KGdS2 (space group R-3m), neutral Gd vacancy, 28-atom cell / DFT (PBEsol) / net spin moment of the cell: 39 μB / largest spin moment on one atom: 6.763 μB
TiSiC2 (space group #160), +2% biaxial strain parallel to (0001), zero out-of-plane strain / DFT (r2SCAN) (remark: without LO-TO splitting) / highest zone-center phonon: 798 cm⁻¹